First-principles data

C11H19ClNNbOSi [P-1]
functional: r2SCAN+rVV10
G-modulus: 6.4 GPa
elastic modulus: 16.1 GPa
Poisson's coefficient ν: 0.25
ρ_calc: 1.61 g cm⁻³
bulk modulus under hydrostatic loading: 10.1 GPa
universal anisotropy factor AU: 0.79

C₉H₁₁AlO₂S [P1̄, No. 2]
functional: r2SCAN+rVV10
G-modulus: 4.4 GPa
elastic modulus: 11.4 GPa
Poisson's coefficient ν: 0.30
ρ_calc: 1.41 g cm⁻³
bulk modulus under hydrostatic loading: 9.2 GPa
universal anisotropy factor AU: 3.5